{"formula": "Hf2TaNb3N6", "sg": "R32", "xc": "PBEsol+DMFT", "electronic specific heat coefficient C_el/T [mJ/(mol K²)]": 8.45}
{"formula": "AlCuNb4", "sg": "#97", "xc": "PBEsol+DMFT", "electronic specific heat coefficient C_el/T [mJ/(mol K²)]": 15.168}
{"formula": "Ni3Au", "sg": "P63/mmc", "xc": "PBEsol+DMFT", "electronic specific heat coefficient C_el/T [mJ/(mol K²)]": 101.00}
{"formula": "Zn4Ni2Y", "sg": "#139", "xc": "PBEsol+DMFT", "electronic specific heat coefficient C_el/T [mJ/(mol K²)]": 11.025}
{"formula": "Ga3NiSc3Ge2", "sg": "#189", "xc": "PBEsol+DMFT", "electronic specific heat coefficient C_el/T [mJ/(mol K²)]": 10.422}
{"formula": "TiCd2", "sg": "P4/nmm", "xc": "PBEsol+DMFT", "electronic specific heat coefficient C_el/T [mJ/(mol K²)]": 6.033}
{"formula": "Sc3RhGaAl2Sn2", "sg": "Amm2", "xc": "PBEsol+DMFT", "electronic specific heat coefficient C_el/T [mJ/(mol K²)]": 6.723}
{"formula": "TlTiBr6", "sg": "#148", "xc": "PBEsol+DMFT", "electronic specific heat coefficient C_el/T [mJ/(mol K²)]": 9.240}
{"formula": "FeNdSi3", "sg": "#107", "xc": "PBEsol+DMFT", "electronic specific heat coefficient C_el/T [mJ/(mol K²)]": 5.295}
{"formula": "Ru5Sc6Ge", "sg": "#71", "xc": "PBEsol+DMFT", "electronic specific heat coefficient C_el/T [mJ/(mol K²)]": 9.58}
{"formula": "Ti2Au", "sg": "I4/mcm", "xc": "PBEsol+DMFT", "electronic specific heat coefficient C_el/T [mJ/(mol K²)]": 13.449}
{"formula": "MnCo4Fe", "sg": "#191", "xc": "PBEsol+DMFT", "electronic specific heat coefficient C_el/T [mJ/(mol K²)]": 82.86}